1. TiO2 (100) (P42/mnm) on top of Zn2V2O7 (110), fit 2: r²SCAN+rVV10 separation work 0.904 J m-2, shortest film–substrate distance 1.88 Å, interface dipole potential step ΔV 0.118 eV
2. Cmcm VB(010) on P63/mmc Tc(10-10): r²SCAN+rVV10 separation work 5.70 J m-2, shortest film–substrate distance 2.05 Å, contact potential difference 0.68 eV
3. CoSi (110) on top of PrCd (110): r²SCAN+rVV10 separation work 2.63 J m-2, shortest film–substrate distance 2.64 Å, contact potential difference 1.61 eV
4. Co2Al9 (001) on top of SiS2 (010): r²SCAN+rVV10 (remark: this method failed a lab check: work of separation) separation work 0.47 J m-2
5. TiRu (110) on top of Nb3Sn (110): r²SCAN+rVV10 separation work 4.74 J m-2, shortest film–substrate distance 2.51 Å, contact potential difference 0.884 eV
6. LaNi2 (110) on top of InAs (110): r²SCAN+rVV10 (remark: this method failed a lab check: work of separation) separation work 2.07 J m-2
7. P6/mmm ZrB2(10-11) on Fm-3m MgO(100): r²SCAN+rVV10 (remark: this method failed a lab check: work of separation) separation work 1.19 J m-2
8. Fm-3m Pt(100) on P6/mmm NdGa2(10-11), fit 4: r²SCAN+rVV10 separation work 4.34 J m-2, shortest film–substrate distance 2.41 Å, contact potential difference 1.88 eV
9. Nb3Si (100) on top of triclinic HfZrO4 (001) [baddeleyite (001)]: r²SCAN+rVV10 (remark: this method failed a lab check: work of separation) separation work 2.55 J m-2
10. NaF (100) on top of AgTcO4 (001): r²SCAN+rVV10 separation work 0.284 J m-2, shortest film–substrate distance 2.30 Å, interface dipole potential step ΔV -1.06 eV
11. Dy2O3 (110) on top of RbDyO2 (10-14): r²SCAN+rVV10 separation work 1.40 J m-2, shortest film–substrate distance 2.26 Å, interface dipole potential step ΔV 0.665 eV
12. HfPdSn (110) on top of HfSiO4 (101): r²SCAN+rVV10 separation work 1.56 J m-2, shortest film–substrate distance 2.13 Å, interface dipole potential step ΔV 2.13 eV